With r²SCAN, we obtain for CsCl-type RhFe a ρ of 9.84 g cm⁻³, an energy above the lowest-energy combination of other phases of -33 meV/atom, a cohesive energy of 5.29 eV/atom and an electronic density of states at the Fermi level N(EF) of 0.86 per eV per atom. Calculations on AlO(NO3) [Cmme] with r²SCAN+rVV10 yield a ρ of 2.79 g cm⁻³, an energy above the lowest-energy combination of other phases of 85 meV/atom and a cohesive energy of 4.76 eV/atom.